Calculated properties

Calculations on RbBaCoF6 [F-43m] with r2SCAN+U yield a conventional cell volume of 538.9 Å³ and a number of formula units Z of 4.
Calculations on Bi2GeTe4 [R-3m] with r2SCAN+rVV10 yield a conventional cell volume (hexagonal axes) of 684.8 Å³ and a number of atoms in the cell of 21.
With PBEsol, we obtain for Ni2CuGa [P4/mmm] a conventional cell volume (Z = 1) of 45.00 Å³.
Calculations on anti-bixbyite beryllium nitride with r2SCAN+rVV10 yield a conventional cell volume (Z = 16) of 532.8 Å³ and a volume per atom of 6.660 Å³.
Calculations on Ta6GaPt [Pm-3] with r²SCAN yield a conventional cell volume of 138.1 Å³ and a number of formula units Z of 1.
Calculations on TbAc2InO6 [P2_1/c] with r²SCAN yield a conventional cell volume (20 atoms) of 309.2 Å³.
Calculations on Sc4PdAu3Ag4 [Imm2] with HSEsol yield a conventional cell volume of 425.7 Å³, a number of formula units Z of 2 and a volume per atom of 17.74 Å³.
With rigid-ion Morse (force field), we obtain for BaCaTi2O6 [P4mm] (remark: doubtful: it relaxed to a cell whose proportions differ from the given one's by over 8%) a conventional cell volume of 121.2 Å³ and a number of atoms in the cell of 10.